Calculated properties

* ZrNbTi₂Si₄ (Pm): GGA-PBEsol E_form -0.83 eV per atom
* TiNi2P2 (P-3m1): r²SCAN E_form -0.87 eV per atom
* cubic CoSe2 (Pa-3): HSEsol E_form -0.44 eV per atom [observed: formation enthalpy -92.5 kJ/mol (298.15 K, from cell measurements at 343 to 431 K, electrochemical cell)]
* Mo₃Ir₂NiSi₃ (P3m1): r²SCAN E_form -0.01 eV per atom
* C₅H₁₂AlN (P2₁/c): r2SCAN+rVV10 E_form -0.17 eV per atom
* triiron silicide (Pm3̄n): r²SCAN E_form -0.22 eV per atom [observed: Fe3Si (Fm-3m): formation enthalpy -93.8 kJ/mol (298 K)]
* TiMo₃Sn₂ (Pmm2): r²SCAN E_form -0.02 eV per atom
* TlH3As4O12 (P1): r²SCAN E_form -1.21 eV per atom
* Li2Ni5H3 (I4/mmm): r²SCAN E_form -0.09 eV per atom
* TaNbO3F3 (R3m): GGA-PBEsol E_form -2.98 eV per atom
* Zr₃NiN (Cmcm): HSE E_form -1.03 eV per atom
* ordered GeTe₀.₅Se₀.₅ (R3̄m): r²SCAN E_form -0.06 eV per atom
* NaBaScF₆ (P3̄1c): r²SCAN E_form -3.96 eV per atom
* CaScTe₂ (R3̄m): r²SCAN E_form -1.57 eV per atom
* RbTe₂F₉ (P1̄): r2SCAN+rVV10 E_form -2.48 eV per atom
* CoMnTe2 (P-4m2): r2SCAN+rVV10 E_form -0.24 eV per atom